With r²SCAN+U, we obtain for BaCuFeF6 in P21/c a cell volume (Z = 4) of 518.0 Å³.

With PBE, we obtain for vanadium monosulfide (VS) in I4₁md, tetragonal a conventional cell volume of 105.9 Å³ and a number of formula units Z of 4.

Calculations on SiCl3F in Pnma with r²SCAN+rVV10 yield a unit cell volume (20 atoms) of 522.0 Å³.

With r2SCAN, we obtain for La₂Be₄O₇ in P312, trigonal a unit cell volume (13 atoms) of 150.2 Å³ and a volume per atom of 11.55 Å³.

Calculations on PdPt₃Sn₄ in Pm, monoclinic with r2SCAN yield a conventional cell volume (Z = 1) of 156.7 Å³ and a volume per atom of 19.59 Å³.

Calculations on LaYAl₂O₆ in R32, rhombohedral with SevenNet-0 (machine-learned potential) yield a unit cell volume (hexagonal axes, Z = 3) of 324.1 Å³.

With r2SCAN, we obtain for La4ZnCd2HgSi4 in C2 a cell volume of 586.5 Å³, a number of formula units Z of 2 and a volume per atom of 24.44 Å³.

Calculations on PbZrO₄ in I4₁/a, tetragonal with r2SCAN yield a volume of the unit cell (24 atoms) of 292.1 Å³ and a volume per atom of 12.17 Å³.